According to rVV10, VCl3 (P-31m) has a unit-cell volume (8 atoms) of 178.7 Å³. At the PW91 level, body-centered cubic palladium shows a unit-cell volume of 30.85 Å³ and a number of atoms in the cell of 2. According to r2SCAN, V3W (Cmcm) has a unit-cell volume of 223.4 Å³, a number of formula units Z of 4 and a volume per atom of 13.96 Å³. According to HSE06, chalcopyrite ZnGeP2 (I-42d) has a unit-cell volume of 321.4 Å³, a number of atoms in the cell of 16 and a volume per atom of 20.09 Å³. At the PBEsol level, BaNi2Si2O7 (I4/mmm) (remark: not the ground state) shows a unit-cell volume (24 atoms) of 235.4 Å³. At the PET-OMat-S (machine-learned potential) level, scandium oxide (P-3m1) shows a unit-cell volume of 56.36 Å³ and a number of atoms in the cell of 5. At the r2SCAN level, SrPd2Al (P63/mmc) shows a unit-cell volume (8 atoms) of 175.9 Å³. At the r2SCAN level, YTi2In4 (I4/mmm) shows a unit-cell volume of 307.4 Å³ and a number of atoms in the cell of 14.